ZnGaSnBi3 (space group Imm2), on the lattice of ZnGaSnSb3 / GGA-PBEsol / density of electronic states g(E) within roughly 0.2 eV on either side of the Fermi level 0.107 states/eV per atom
(11-20) RbLi2BiCl6 surface (space group No. 148), 9.9 Å thick film / DFT-LDA (remark: doubtful: the cell's symmetry or starting geometry may have kept it from a lower structure) / surface IP 7.19 eV